Formula, Symmetry, Theory, Result
Ca3RhZn3, C2/m, DFT-r2SCAN, E_above_hull 27 meV per atom; E_coh per atom 2.66 eV atom⁻¹; DOS(E_F) 0.64 per eV per atom; γ_band 10.57 mJ/(mol K²); calculated density 4.25 g/cc
Cs2CaYbP2, P-4m2, r2SCAN+rVV10, E_above_hull 17 meV per atom; E_coh per atom 3.18 eV atom⁻¹; DOS(E_F) 0.34 per eV per atom; γ_band 4.74 mJ/(mol K²); calculated density 4.45 g/cc; ΔH_f (incl. SOC) -0.993 eV atom⁻¹
FePt2Au, R-3m, DFT-r2SCAN, E_above_hull 79 meV per atom; E_coh per atom 5.02 eV atom⁻¹; DOS(E_F) 0.57 per eV per atom; γ_band 5.40 mJ/(mol K²); calculated density 17.49 g/cc; ΔH_f (incl. SOC) -0.142 eV atom⁻¹
Pd6Al2P, P-62m, DFT-r2SCAN, E_above_hull 6 meV per atom; E_coh per atom 4.64 eV atom⁻¹; DOS(E_F) 0.32 per eV per atom; γ_band 6.75 mJ/(mol K²); calculated density 9.27 g/cc
Pd2Sr5Zn5, C2/m, DFT-r2SCAN, E_above_hull 39 meV per atom; E_coh per atom 2.40 eV atom⁻¹; DOS(E_F) 0.56 per eV per atom; γ_band 15.8 mJ/(mol K²); calculated density 4.92 g/cc
HfV2Pd9, P4/mmm, DFT-r2SCAN, E_above_hull 4 meV per atom; E_coh per atom 4.86 eV atom⁻¹; DOS(E_F) 0.46 per eV per atom; γ_band 13.0 mJ/(mol K²); calculated density 11.4 g/cc; ΔH_f (incl. SOC) -0.474 eV atom⁻¹
AgMg5S6, C2/m, DFT-r2SCAN, E_above_hull 71 meV per atom; E_coh per atom 3.77 eV atom⁻¹; DOS(E_F) 0.36 per eV per atom; γ_band 10.2 mJ/(mol K²); calculated density 3.26 g/cc
BaCoSb2, Cmcm, r2SCAN+rVV10, E_above_hull 110 meV per atom; E_coh per atom 3.78 eV atom⁻¹; DOS(E_F) 0.49 per eV per atom; γ_band 4.60 mJ/(mol K²); calculated density 7.02 g/cc; ΔH_f (incl. SOC) -0.578 eV atom⁻¹
BaNi5, P6/mmm, DFT-r2SCAN, E_above_hull 132 meV per atom; E_coh per atom 4.09 eV atom⁻¹; DOS(E_F) 0.83 per eV per atom; γ_band 11.76 mJ/(mol K²); calculated density 8.03 g/cc
Au2Bi2KLa, P-3m1, r2SCAN+rVV10, E_above_hull 11 meV per atom; E_coh per atom 3.67 eV atom⁻¹; DOS(E_F) 0.20 per eV per atom; γ_band 2.76 mJ/(mol K²); calculated density 8.98 g/cc; ΔH_f (incl. SOC) -0.682 eV atom⁻¹
CoLa2Pd, Amm2, DFT-r2SCAN, E_above_hull 112 meV per atom; E_coh per atom 4.52 eV atom⁻¹; DOS(E_F) 0.48 per eV per atom; γ_band 4.48 mJ/(mol K²); calculated density 7.56 g/cc
AsCTa2, P6_3/mmc, DFT-r2SCAN, E_above_hull 0.0 meV per atom; E_coh per atom 7.27 eV atom⁻¹; DOS(E_F) 0.28 per eV per atom; γ_band 2.68 mJ/(mol K²); calculated density 13.12 g/cc; ΔH_f (incl. SOC) -0.661 eV atom⁻¹
GaOSc2Y, P4/mmm, DFT-r2SCAN, E_above_hull 88 meV per atom; E_coh per atom 5.15 eV atom⁻¹; DOS(E_F) 0.67 per eV per atom; γ_band 7.90 mJ/(mol K²); calculated density 4.93 g/cc
Cr14MoV, Cmmm, DFT-r2SCAN, E_above_hull 40 meV per atom; E_coh per atom 3.67 eV atom⁻¹; DOS(E_F) 0.19 per eV per atom; γ_band 7.2 mJ/(mol K²); calculated density 6.91 g/cc
BaSe6Zr3, P2_1/m, r2SCAN+rVV10, E_above_hull 68 meV per atom; E_coh per atom 5.35 eV atom⁻¹; DOS(E_F) 0.30 per eV per atom; γ_band 7.0 mJ/(mol K²); calculated density 5.74 g/cc
Pt4Si3TiY2, P-4m2, DFT-r2SCAN, E_above_hull 59 meV per atom; E_coh per atom 6.13 eV atom⁻¹; DOS(E_F) 0.75 per eV per atom; γ_band 17.6 mJ/(mol K²); calculated density 10.29 g/cc; ΔH_f (incl. SOC) -1.164 eV atom⁻¹
AuSc3Si3, C2/m, DFT-r2SCAN, E_above_hull 28 meV per atom; E_coh per atom 5.03 eV atom⁻¹; DOS(E_F) 0.45 per eV per atom; γ_band 7.49 mJ/(mol K²); calculated density 5.51 g/cc; ΔH_f (incl. SOC) -0.828 eV atom⁻¹
Ag2AtPo, P-1, r2SCAN+rVV10, E_above_hull 64 meV per atom; DOS(E_F) 0.06 per eV per atom; γ_band 0.52 mJ/(mol K²); calculated density 8.50 g/cc; ΔH_f (incl. SOC) 0.035 eV atom⁻¹
B4Rh4Tm, P4_2/nmc, DFT-r2SCAN, E_above_hull 16 meV per atom; DOS(E_F) 0.45 per eV per atom; γ_band 9.54 mJ/(mol K²); calculated density 10.03 g/cc
Bi2LaRh, C2/c, r2SCAN+rVV10, E_above_hull 50 meV per atom; E_coh per atom 4.49 eV atom⁻¹; DOS(E_F) 0.59 per eV per atom; γ_band 5.52 mJ/(mol K²); calculated density 10.29 g/cc; ΔH_f (incl. SOC) -0.670 eV atom⁻¹
OPdTi2Zr, I4/mcm, DFT-r2SCAN, E_above_hull 15 meV per atom; E_coh per atom 5.85 eV atom⁻¹; DOS(E_F) 0.59 per eV per atom; γ_band 6.95 mJ/(mol K²); calculated density 6.98 g/cc
AgCa2Ga7, P4mm, DFT-r2SCAN, E_above_hull 3 meV per atom; E_coh per atom 3.10 eV atom⁻¹; DOS(E_F) 0.22 per eV per atom; γ_band 5.1 mJ/(mol K²); calculated density 5.67 g/cc
Mo4TiV, C2/m, DFT-r2SCAN, E_above_hull 13 meV per atom; E_coh per atom 5.44 eV atom⁻¹; DOS(E_F) 0.65 per eV per atom; γ_band 9.12 mJ/(mol K²); calculated density 8.79 g/cc
CoGeLi, P4/nmm, DFT-r2SCAN, E_above_hull 0.0 meV per atom; E_coh per atom 3.62 eV atom⁻¹; DOS(E_F) 0.28 per eV per atom; γ_band 1.95 mJ/(mol K²); calculated density 5.25 g/cc
AgSn3Y, Pbcm, DFT-r2SCAN, E_above_hull 82 meV per atom; E_coh per atom 3.67 eV atom⁻¹; DOS(E_F) 0.43 per eV per atom; γ_band 5.00 mJ/(mol K²); calculated density 7.48 g/cc; ΔH_f (incl. SOC) -0.318 eV atom⁻¹
Ba2NiAs2, C2/m, r2SCAN+rVV10, E_above_hull 85 meV per atom; E_coh per atom 4.10 eV atom⁻¹; DOS(E_F) 0.63 per eV per atom; γ_band 7.40 mJ/(mol K²); calculated density 5.91 g/cc
AuBa2Ga3Ge4, P-4m2, DFT-r2SCAN, E_above_hull 71 meV per atom; E_coh per atom 3.60 eV atom⁻¹; DOS(E_F) 0.33 per eV per atom; γ_band 7.7 mJ/(mol K²); calculated density 7.07 g/cc; ΔH_f (incl. SOC) -0.447 eV atom⁻¹
Fe2Mn2Ru, C2/m, DFT-r2SCAN, E_above_hull 89 meV per atom; E_coh per atom 4.41 eV atom⁻¹; DOS(E_F) 0.60 per eV per atom; γ_band 7.05 mJ/(mol K²); calculated density 8.33 g/cc
AgF2MnSe, P4/mmm, DFT-r2SCAN, E_above_hull 95 meV per atom; E_coh per atom 3.76 eV atom⁻¹; DOS(E_F) 0.23 per eV per atom; γ_band 2.70 mJ/(mol K²); calculated density 5.65 g/cc
Zr4Rh3Ir, I4/mmm, DFT-r2SCAN, E_above_hull 84 meV per atom; E_coh per atom 6.60 eV atom⁻¹; DOS(E_F) 0.83 per eV per atom; γ_band 15.68 mJ/(mol K²); calculated density 10.13 g/cc; ΔH_f (incl. SOC) -0.822 eV atom⁻¹
HOU, F-43m, DFT-r2SCAN, E_above_hull 62 meV per atom; E_coh per atom 5.54 eV atom⁻¹; DOS(E_F) 0.49 per eV per atom; γ_band 3.42 mJ/(mol K²); calculated density 10.39 g/cc; ΔH_f (incl. SOC) -1.977 eV atom⁻¹
EuH5Rh, P2_12_12_1, DFT-r2SCAN, E_above_hull 0.0 meV per atom; E_coh per atom 3.27 eV atom⁻¹; DOS(E_F) 0.12 per eV per atom; γ_band 1.96 mJ/(mol K²); calculated density 6.29 g/cc